Calculated properties

Gd3Pd4 in R-3 was studied in DFT-r2SCAN, where its volume equals 21.1 Å³/atom.
La2Pt5Ga4 in Fmmm was studied in DFT-r2SCAN, where its reflectance (450 nm) equals 40 %, its reflectance (550 nm) equals 50 %, its reflectance (633 nm) equals 55 % and its reflectance (650 nm) equals 55 %.
Within PET-OMat-S (machine-learned potential), Cu4CdSnS6 in P2/m is found to have a formation energy of -0.19 eV/atom.
Within PET-OMAD-S (machine-learned potential), Cs2InBiI6 in Fm-3m (+3% (111) biaxial strain) is found to have an energy relative to the unstrained cell of 3.167 meV/atom and a mean in-plane stress, positive in tension of 0.367 GPa.